r2SCAN meta-GGA predicts that Ni₄GdAs₂ [P4₂/mnm] has an E_form of -0.62 eV/atom.
HSE06 hybrid DFT predicts that the Sc_Hf–Hᵢ complex in monoclinic hafnium oxide has an E_b (positive means attraction) for Fermi energy at mid-gap of 0.50 eV, an E_b (positive means attraction) for Fermi energy at the conduction band edge of -0.13 eV and an E_b (positive means attraction) for neutral defects of 5.39 eV.
DFT (PBEsol) predicts that FeMn₂As [F4̄3m] has a C12 of 201.0 GPa, a C44 of 127.4 GPa, a maximum atom-resolved spin moment of 2.626 Bohr magnetons, a MAE (positive for easy axis) of 0.000 meV per atom, a magnetocrystalline anisotropy constant K (K > 0 for an easy axis) of 0.000 MJ/m³ and a m_L (most magnetic element) of 0.014 Bohr magnetons.
r2SCAN meta-GGA gives FeMn₃La₂Ge₄ [P4̄m2] a La 5d contribution to N(E_F) in states per eV per La atom of 0.47, a La 4f contribution to N(E_F) in states per eV per La atom of 0.046, a Mn 3d contribution to N(E_F) in states per eV per Mn atom of 0.30, a Fe 3d contribution to N(E_F) in states per eV per Fe atom of 0.68, a Ge 4s contribution to N(E_F) in states per eV per Ge atom of 0.014 and a Ge 4p contribution to N(E_F) in states per eV per Ge atom of 0.12.